According to DFT (r2SCAN), RbKRhF6 (space group P3m1) has a formation energy from the elements of -2.46 eV per atom.
At the r2SCAN+U level, Cu3Zn3Te2O12 (space group I213) shows a Cu–O nearest-neighbor distance of 1.93 Å, a Te–O nearest-neighbor distance of 1.93 Å and a Zn–O nearest-neighbor distance of 2.02 Å.